First-principles data

r²SCAN + SOC gives intermetallic SrLa12Co6 (Im-3) a MAE per unit volume of 0.065 MJ/m³ and a MAE of 0.038 meV per magnetic atom.
r²SCAN predicts that amorphous Hf45Sr22Ta22Ti11 oxide (remark: a learned potential made the glass) has a static dielectric constant of 17.788.
GGA-PBEsol gives a neutral H interstitial in Ca2Rh3As (R-3m) (24-atom cell) a DOS near EF (about ±0.4 eV) of 0.518 states/eV per atom.
r²SCAN gives intermetallic RhPd3In4 (P4/mmm) a ħω_p of 6.09 eV, an rms Fermi velocity ⟨v_F²⟩^(1/2) of 8.10 ×10⁵ m/s, a ρλ of 11.5 ×10⁻¹⁶ Ω m², a lowest Drude plasma frequency of 5.94 eV, a maximum plasma frequency of 6.16 eV and a resistivity × MFP along the best axis of 10.9 ×10⁻¹⁶ Ω m².
r²SCAN predicts that Ba2Ga3Al4Si (P-4m2) has an Al 3p orbital occupancy per atom of 2.2, an Al 3p-band center vs. EF (occupied states) of -3.60 eV, a Si 3p orbital occupancy per atom of 3.0 and a Si 3p-band center vs. EF (occupied states) of -3.25 eV.
r²SCAN gives Sr3La3Au4 (Amm2) a fraction of daylight transmitted by a 10-nm-thick film of 41 %, a width of the photon-energy range with hyperbolic dispersion of 0.00 eV and a mean interband ε″ (800–2500 nm) of 41.
r²SCAN gives BaSrCu2As4 (Amm2) a second-order elastic constant C11 of 114 GPa, a second-order elastic constant C12 of 56.9 GPa, a second-order elastic constant C13 of 31.4 GPa, a second-order elastic constant C22 of 95.6 GPa, a second-order elastic constant C23 of 40.2 GPa and a second-order elastic constant C33 of 120 GPa.
r²SCAN gives Be3Hf/ZrO2 (remark: a learned potential made the glass) a vacuum work function of the separated metal slab of 3.83 eV and a work of separation W_sep without relaxation of 3.94 J/m^2.
r²SCAN gives a (101) slab of erbium platinum silicide ErPt2Si2 (I4/mmm) (Er termination above Pt and, on the other side, Pt termination above Si) an averaged surface energy E_surf of 1.44 J/m^2 and an average isotropic surface stress (positive = tensile) of 1.2 N/m.
r²SCAN gives La2Te4O11 (C2/c) a root mean square displacement (RMSD) of La along the crystallographic a axis at 298 K of 0.076 Å, a b-axis RMS displacement of La at 298 K of 0.089 Å, an rms displacement of La along c at 298 K of 0.094 Å, a root mean square displacement (RMSD) of Te along the crystallographic a axis at 298 K of 0.095 Å, a b-axis RMS displacement of Te at 298 K of 0.093 Å and an rms displacement of Te along c at 298 K of 0.093 Å.
r²SCAN+rVV10 gives Cs2HfBr4Cl2 (C2/m) a Bader volume averaged over Cs sites of 37.1 Å³, a Bader volume averaged over Hf sites of 12.1 Å³, a Bader volume averaged over Br sites of 36.6 Å³ and a Bader volume averaged over Cl sites of 31.8 Å³.
HSE gives v_O in zinc indium aluminum oxide ZnInAlO4 (Cmcm) (8g (0.24, 0.51, 0.25)) (remark: further charges may be stable) a (2+/0) CTL above the VBM of 2.35 eV and a (2+/0) CTL below the CBM of 0.98 eV.